[r²SCAN] LaMn2Au4 in I4/mmm: unit-cell volume = 271.9 Å³, number of atoms in the cell = 14
[PET-OMat-S (machine-learned potential)] Nb5CrGa2 in P-4m2: unit-cell volume (8 atoms) = 133.5 Å³
[MACE-MPA-0 (machine-learned potential)] Cs3RbPb4Br12 in Pm: unit-cell volume (20 atoms) = 804.5 Å³
[r²SCAN] Pd2Al3 in P63/mmc: unit-cell volume (10 atoms) = 169.7 Å³
[r²SCAN] CoZn2Ga in Pmmn: unit-cell volume = 102.4 Å³, number of atoms in the cell = 8
[r²SCAN] Mn2Co8Al5In in P2/m: unit-cell volume = 190.6 Å³, number of formula units Z = 1
[GGA-PBE] alpha-B6O: unit-cell volume (hexagonal axes, Z = 6) = 310.0 Å³
[r²SCAN] Ca2Ag2SiO5 in C2/m: unit-cell volume (Z = 4) = 593.6 Å³
[SevenNet-l3i5 (machine-learned potential)] V3NbCo2 in P4/mmm: unit-cell volume = 78.54 Å³, number of formula units Z = 1, volume per atom = 13.09 Å³
[GGA-PBE] face-centered cubic Ir: unit-cell volume (4 atoms) = 58.06 Å³, volume per atom = 14.51 Å³
[DFT-LDA] Sc3Pd2Mg3Si in P-62m: unit-cell volume (Z = 1) = 163.6 Å³
[r²SCAN] Dy3ONS2 in C2/m: unit-cell volume = 540.1 Å³, number of formula units Z = 4
[HSE] Li2PbGeO4 in I-42m: unit-cell volume (Z = 2) = 193.8 Å³
[r2SCAN+rVV10] C6O10N10F2 in P2_1/c: unit-cell volume = 674.2 Å³, number of formula units Z = 2, volume per atom = 12.04 Å³
[r2SCAN+rVV10] GeZrN2 in R-3m: unit-cell volume (hexagonal axes, Z = 3) = 154.7 Å³
[r²SCAN] SrLaAl in P2/m: unit-cell volume = 2637 Å³, number of atoms in the cell = 72, volume per atom = 36.63 Å³
[GGA-PBEsol] MgCdGe2O6 in Pmn2_1: unit-cell volume = 197.3 Å³, number of formula units Z = 2, volume per atom = 9.865 Å³
[PET-OMat-S (machine-learned potential)] Mg3Ir2PdIn3 in P-62m: unit-cell volume (Z = 1) = 167.1 Å³, volume per atom = 18.56 Å³
[PET-OMat-S (machine-learned potential)] SnS2 in Fd-3m: unit-cell volume (48 atoms) = 1163 Å³
[PET-OMat-S (machine-learned potential)] orthorhombic PtSi in Pnma: unit-cell volume (8 atoms) = 122.5 Å³
[r2SCAN+rVV10] Cd2Be2SeTe3 in P3m1: unit-cell volume = 214.1 Å³, number of atoms in the cell = 8
[r²SCAN] WTe7S8O32 in P1: unit-cell volume (Z = 1) = 754.6 Å³, volume per atom = 15.72 Å³
[r2SCAN+rVV10] Nb3Se8I4 in P2/m: unit-cell volume = 912.3 Å³, number of formula units Z = 2
[r²SCAN] InO(OH) in Pmn21: unit-cell volume (8 atoms) = 80.24 Å³